Computed values

Calculations on W2AlGeB2 (Amm2) with PBEsol yield a total magnetic moment of 0.00 μB per formula unit.

Calculations on K₃AmO₄ (P2/c, monoclinic) with r²SCAN yield a magnetic moment per formula unit of 4.0 μB.

Calculations on manganese selenide (MnSe) (Fm3̄m, cubic) with PBE (remark: not the ground state) yield a magnetic moment per formula unit of 4.67 μB.

With r²SCAN+rVV10, we obtain for BaCaPH (R3m, rhombohedral) a magnetic moment per formula unit of 0.00 μB.

With r²SCAN, we obtain for V₅CrRu₂ (I4/mmm, tetragonal) a net magnetic moment of 0.66 μB/formula unit.

Calculations on Mg₂CdTeO₆ (R3, rhombohedral) with r²SCAN yield a net magnetic moment per f.u. of 0.00 Bohr magnetons.

With r²SCAN, we obtain for Pa₂ZnAs₄ (I4̄2d, tetragonal) a magnetic moment per formula unit of 0.00 μB.

Calculations on HfMnCo₂H (P4₂/mmc, tetragonal) with r²SCAN yield a total magnetic moment per formula unit of 6.0 μB.

With HSE06, we obtain for fluorite neptunium dioxide a net moment per formula unit of 3.0 μB.

Calculations on Sc₃Zn₇Ga₂ (R3̄m, rhombohedral) with r²SCAN yield a net magnetic moment of 0.00 μB/formula unit.

With HSE06, we obtain for Cs2LiFeCl6 (Fm-3m) (remark: not the ground state) a total magnetic moment per formula unit of 5.0 μB.

Calculations on NiAg (R3̄m, rhombohedral) with PBE (remark: doubtful) yield a total magnetic moment per formula unit of 0.36 μB.

With r²SCAN, we obtain for NiCuAl₃ (P3m1, trigonal) a total spin moment of 0.00 μB/formula unit.

Calculations on Zn₄SbTe₂Br (I4̄, tetragonal) with r²SCAN+rVV10 yield a net magnetic moment per f.u. of 0.00 Bohr magnetons.

With PBE0, we obtain for NaCON (R-3c) a magnetic moment of 0.00 μB/formula unit.

With PBEsol, we obtain for AlB2-type chromium diboride a magnetic moment of 0.00 μB per formula unit.